Task: estimate the DFT (r2SCAN) result for the Tl 4f XPS peak of Ho3Tl5 [No. 63] (reference: thallium, in space group 194).
Answer: binding energy from the Fermi level 117.60 eV, binding energy shift -0.20 eV, initial state part of the shift 0.01 eV and screening part of the shift -0.21 eV